Calculated properties

Within r²SCAN+rVV10, spinel Lu$_{2}$MgSe$_{4}$ is found to have a theoretical lowest direct bandgap of 1.84 eV.
Within r2SCAN, TaW$_{7}$ in Im$\bar{3}$m is found to have a phonon free energy F$_{ph}$(50 K) of 30 meV per atom, a phonon free energy F$_{ph}$(100 K) of 28 meV per atom, a phonon free energy F$_{ph}$(200 K) of 10 meV per atom, a phonon free energy F$_{ph}$(298 K) of -18 meV per atom, a phonon free energy F$_{ph}$(600 K) of -148 meV per atom and a phonon free energy F$_{ph}$(1000 K) of -380 meV per atom.
Within r²SCAN+rVV10, FrLiPo in P4/nmm is found to have a splitting of the top two valence bands of 0.00 eV.
Co$_{3}$Ni$_{2}$O$_{8}$ in P$\bar{1}$ was studied in r²SCAN+U, where its stiffness coefficient c$_{44}$ equals 107 GPa, its stiffness coefficient c$_{55}$ equals 97.5 GPa, its stiffness coefficient c$_{66}$ equals 78.4 GPa, its stiffness coefficient c$_{14}$ equals -1.1 GPa, its stiffness coefficient c$_{15}$ equals -16.5 GPa and its stiffness coefficient c$_{16}$ equals -20.2 GPa.
BaIrO$_{6}$Pt in P312 was studied in r2SCAN, where its electron effective mass m$_{n}$* (density of states) equals 6.0 m₀, its conduction-band effective DOS at 300 K equals 3.7e+20 cm⁻³, its gap to the next-higher conduction band in the same spin channel equals 0.33 eV, its effective hole mass equals 6.4 m₀, its density of states effective mass of holes equals 10 m₀ and its valence-band effective DOS at 300 K equals 8.5e+20 cm⁻³.
Within HSE06, BaIrRhSn$_{2}$ in I$\bar{4}$m2 is found to have a bulk modulus B of 71 GPa.
Hf$_{3}$O$_{8}$Zr in P$\bar{4}$m2 (-3% (001) biaxial strain) was studied in r2SCAN, where its average in-plane stress (tensile positive) equals -20.27 GPa.
MgVGe in P4/nmm (at 4 GPa) was studied in r2SCAN, where its min. optical phonon freq. at Γ (imag. as negative) equals 135.0 1/cm.
Ba$_{2}$F$_{9}$KNi$_{2}$ in R3m was studied in r²SCAN+U, where its electron effective mass m$_{n}$* (density of states) equals 12 m₀, its conduction-band effective DOS at 300 K equals 1.1e+21 cm⁻³, its gap to the next-higher conduction band in the same spin channel equals 0.05 eV, its separation between the spin-up and spin-down conduction band minima equals 0.03 eV, its density of states effective mass of holes equals 28 m₀ and its valence-band effective DOS at 300 K equals 3.7e+21 cm⁻³.
C$_{2}$Co$_{4}$LaNi$_{2}$Sc in I4/mmm was studied in r²SCAN+rVV10, where its N(E) within ~0.4 eV of E$_{F}$ equals 0.629 states/eV per atom.
LaNaO$_{8}$Tc$_{2}$ in I$\bar{4}$ was studied in r2SCAN, where its electric field gradient V$_{zz}$ at Na equals 0.021 ×10²¹ V/m², its EFG asymmetry parameter η at the Na site equals 0.00, its absolute value of the nuclear quadrupole coupling constant of sodium equals 0.053 MHz, its highest ν$_{NQR}$(Na) equals 0.026 MHz, its electric field gradient V$_{zz}$ at La equals -3.27 ×10²¹ V/m² and its EFG asymmetry parameter η at the La site equals 0.00.
Within r²SCAN+U, Mn$_{3}$Nb$_{6}$O$_{11}$ in P$\bar{3}$m1 (remark: without LO-TO splitting) is found to have a maximum zone-center phonon frequency (no LO-TO splitting) of 683 1/cm.
K2UBr4Cl2 in C2/m was studied in r²SCAN+U, where its electron effective mass m$_{n}$* (density of states) equals 5.3 m₀, its conduction-band effective DOS at 300 K equals 3.1e+20 cm⁻³, its gap to the next-higher conduction band in the same spin channel equals 0.00 eV, its separation between the spin-up and spin-down conduction band minima equals 0.96 eV, its effective hole mass equals 9.4 m₀ and its density of states effective mass of holes equals 5.7 m₀.
Within r²SCAN+rVV10, Ba$_{2}$GaRh$_{2}$ in R$\bar{3}$m is found to have a Ba 5d partial density of states at the Fermi level per eV per Ba atom of 0.32, a Rh 4d partial density of states at the Fermi level per eV per Rh atom of 0.21, a Ga 4s partial density of states at the Fermi level per eV per Ga atom of 0.043 and a Ga 4p partial density of states at the Fermi level per eV per Ga atom of 0.27.
Within r²SCAN with HSE06 band edges, the Be$_{\mathrm{B}}$ defect in BLi$_{3}$S$_{3}$ in Pnma (at the defect's most favorable μ limit) is found to have a defect formation enthalpy with the Fermi energy at midgap of 0.46 eV.
Co$_{5}$HfSc$_{4}$ in P4/mmm was studied in r2SCAN, where its unscreened Drude plasma energy equals 4.30 eV, its lowest bare plasma energy over all polarisations equals 4.14 eV, its ħω of the lowest plasmon equals 14.03 eV, its solar-weighted absorptance of an optically thick sample equals 50 %, its daylight transmittance of a 10 nm film equals 25 % and its width of the hyperbolic frequency range equals 0.00 eV.